* monocarboaluminate (Ca4Al2(CO3)(OH)12·5H2O): r2SCAN+rVV10 intralayer electron effective mass 0.54 m_e, DOS effective mass m_d* of the conduction band 0.56 m_e, effective density of states at the conduction band edge at 300 K 1e+19 cm^-3, energy separation to the next conduction band 1.09 eV, m_dh* 22 m_e, VB effective density of states at 300 K 2.6e+21 cm^-3
* P1 S2 Sc1 Se2 [P-1], temp. 300 K: r2SCAN+rVV10 median v_g of heat-carrying phonons along the direction of lowest κ 1.2 km/s, median phonon lifetime (heat-carrying modes, minimum-κ direction) 21 ps
* CsYPuI6 [P312]: r2SCAN+rVV10 minimum yttrium–iodine bond distance d_min 3.04 Å, minimum plutonium–iodine bond distance d_min 3.20 Å, minimum cesium–iodine bond distance d_min 3.75 Å
* chalcopyrite cadmium germanium phosphide(001) surface, top layer a half-occupied layer of P, then CdGe, from the bulk band edges: hybrid DFT (HSE06) surface electron affinity 4.04 eV [experimental value: CdGeP2 (chalcopyrite, I-42d): surface electron affinity = 3.98 eV]
* PaPuP2 (protactinium plutonium phosphide) [R-3m]: DFT (r2SCAN) reflectance at 450 nm 38 %, reflectance at 550 nm 34 %, reflectance at 633 nm 43 %, reflectance at 650 nm 44 %
* 2H-YCuO2 [P63/mmc], temp. 300 K: DFT (r2SCAN) lattice heat conductivity 23 W/(m·K), phonon thermal conductivity of the isotopically pure crystal 23 W/(m·K), phonon thermal conductivity κ_ph in grains of size 100 nm 9.6 W/(m·K), lattice component of thermal diffusivity 10 mm²/s, constant-volume heat capacity 2.20 MJ/(m³ K), heat-capacity-weighted anharmonic linewidth-to-frequency ratio in percent 1.7
* U-Pt-Ga compound UPtGa5 [P4/mmm]: DFT (r2SCAN) worst-axis resistivity scaling figure of merit ρ_0 × λ 43.6 ×10⁻¹⁶ Ω m²
* Zn-In-Ga compound ZnIn14Ga [Cmmm]: DFT (r2SCAN) mean atomic volume 25.1 Å³/atom
* BiPTe2I2 [Pm]: B3PW91 computed VBM–CBM gap 1.53 eV
* Ta5VRhNi [P1], P1 order with 50% unlike pairs: HISS computed VBM–CBM gap 0.00 eV
* InSnVF6 (indium tin vanadium fluoride) [P1]: r2SCAN+U+rVV10 elastic constant C24 1.8 GPa, elastic constant C25 0.7 GPa, elastic constant C26 -0.2 GPa, elastic constant C34 -8.0 GPa, elastic constant C35 1.7 GPa, elastic constant C36 0.1 GPa
* cobalt digermanide [P42/mnm]: PET-OMat-S (machine-learned potential) heat of formation -0.08 eV atom⁻¹
* As1 Cu1 O2 [C2]: DFT (r2SCAN) Kurtz–Perry effective second-harmonic generation coefficient d_KP 3.86 pm/V, largest second-harmonic generation d coefficient for all-parallel polarisations 6.84 pm/V, Miller's delta 0.076 pm/V
* Mo3IrB3 (molybdenum iridium boride) [Cmcm]: DFT (r2SCAN) (remark: metallic, and in good metals electrons carry most of the heat) bulk-to-shear modulus ratio 1.85, longitudinal wave speed c_L 7.10 km/s, transverse speed of sound 3.98 km/s, average elastic wave velocity v_m 4.43 km/s, Debye temperature T_D 593 K, amorphous limit of the lattice thermal conductivity 1.7 W/(m·K)
* Zn-Ga-Sn-Bi compound ZnGaSnBi3 [Imm2]: PET-OMAD-S (machine-learned potential) frequency of the lowest Γ-point optical mode (negative values denote imaginary frequencies) 22.62 cm-1
* Nb, (111) film, about 11 Å thick, with Ti for the outermost Nb: TASK WF 3.32 eV
* NaBiGe2Cl8 [P-1]: hybrid DFT (HSE06) computed lowest direct bandgap 3.70 eV, computed E_g^SOC 2.58 eV, computed minimum vertical band gap in the presence of SOC 2.84 eV
* Al4 F16 O4 [P-1]: r2SCAN+rVV10 maximum on-site magnetic moment 0.30 Bohr magnetons, net magnetization 0.00 T, energy advantage of parallel spin alignment over the best alternative arrangement -4 meV per magnetic atom
* Br6 Ge1 Sm1 Tl1 [P312]: r2SCAN+rVV10 mean atomic volume 35.2 Å³/atom
* Ta-Rh-Au compound Ta2RhAu [P4mm]: DFT (r2SCAN) ⟨V_Bader⟩(Ta) 15.1 Å^3, ⟨V_Bader⟩(Rh) 17.2 Å^3, ⟨V_Bader⟩(Au) 19.5 Å^3
* Ge2 N2 Sr3 [P21/m]: DFT (r2SCAN) B_0 55 GPa
* Au1 O6 Sb3 [P2/m], at 5 gigapascals: DFT (PBEsol) distance from O to its farthest first-shell neighbor 2.361 Å, relative volume variation -6.020 %
* antimony trifluoride [R-3]: r2SCAN+rVV10 effective mass of electrons in the (001) plane 1.4 m_e, electron effective mass along c 2.9 m_e
* SrYF5 (strontium yttrium fluoride) [C2/c], substitutional oxygen on the fluorine site, crystallographic site 4e, x/a = 0, y/b = 0.88, z/c = 0.25: r2SCAN with HSE06 band edges N_unpaired (q = +3) 0.00, N_unpaired (q = +2) 1, N_unpaired (q = +1) 2, N_unpaired (q = 0) 1, N_unpaired (q = -1) 0.00
* Sn(100) on MoO3(100) (molybdite structure): r2SCAN+rVV10 (remark: this method failed its lab check) separation work 0.60 J/m², W_ad (capped at 2γ_metal) 0.60 J/m², contact angle 89 °
* AgAl3As2Se2 [P-4m2]: HSE06 with spin-orbit coupling where it matters, at 300 K hole density-of-states effective mass (HSE06) 0.84 m_e
* cobalt(II) hexafluoroantimonate [P-1], free-standing 2D crystal, 1-layer: DFT (r2SCAN) net magnetic moment μ 0.20 μB per atom
* Pd-Ga-Bi compound Pd8Ga2Bi [C2/m]: DFT (r2SCAN) density of states at the Fermi energy including spin-orbit interaction 0.41 per eV per atom
* Ba-Ni-Ga compound BaNi3Ga2 [P6/mmm]: DFT (r2SCAN) (remark: metallic, and in good metals electrons carry most of the heat) electronic thermal conductivity from the Wiedemann–Franz law at 300 K 35 W/(m·K), bulk-to-shear modulus ratio 2.20, longitudinal wave speed c_L 4.57 km/s, transverse speed of sound 2.43 km/s, average elastic wave velocity v_m 2.72 km/s, Debye temperature T_D 318 K, amorphous limit of the lattice thermal conductivity 0.81 W/(m·K)
* YNi4Ge (yttrium nickel germanide) [Cmmm]: PET-OMat-S (machine-learned potential) frequency of the lowest Γ-point optical mode (negative values denote imaginary frequencies) 102.6 cm-1
* bcc Nb(110) on rhombohedral Sb(0001): r2SCAN+rVV10 ideal work of separation (W_sep) 2.34 J/m², shortest interfacial contact distance 2.73 Å, ΔΦ (Nb relative to Sb) 0.348 eV
* Cl2 Pd1 Te1 [P-1]: r2SCAN+rVV10 zz component of the Te electric-field-gradient tensor in its principal axis system 58.5 ×10²¹ V/m², tellurium electric field gradient (EFG) asymmetry parameter 0.26